First-principles data

At the DFT-r2SCAN level, MnRuRhSi (space group #216) shows a bulk modulus B_0 of 240 GPa.

According to DFT-r2SCAN, PtZn2Al (space group #194) has a bulk modulus B_0 of 137 GPa.